Simulation summary

Crystal & Space group & Theory & Result & measured \\
\hline
Pd2Pt & Immm & PBEsol & volume 14.7 Å³/atom & - \\
MoBe4C3 & R-3m & LDA & depth of absorption at 30.4 nm by TDDFT 14.7 nm; depth of absorption at 58.4 nm by TDDFT 7.8 nm; reflectance at 30.4 nm by TDDFT 1.25 %; reflectance at 58.4 nm by TDDFT 33.0 % & - \\
MgP4 (magnesium tetraphosphide) & P21/c & r2SCAN & density 2.49 g/cm³; energy above competing phases -111 meV/atom; cohesive energy 3.45 eV/atom & density = 2.56 g/cm³ (CdP4 type, powder, directly measured density) \\
KI & Fm-3m & PBE & longitudinal speed of sound in a polycrystal 2.475 km/s; transverse speed of sound in a polycrystal 1.381 km/s; elastic Debye temperature 127.5 K & longitudinal speed of sound = 2.54 km/s (rock salt, single crystal, 298 K, Hill average of single-crystal constants, ultrasonic pulse), transverse speed of sound = 1.371 km/s (NaCl structure, polycrystal, derived from elastic constants and density, VRH average), Debye temperature = 131 K (calorimetric, limit T to 0 K) \\